Sr2Cu4AsP3 (P-4m2) by DFT (r2SCAN) -> unit cell volume 172.1 Å³, number of atoms in the cell 10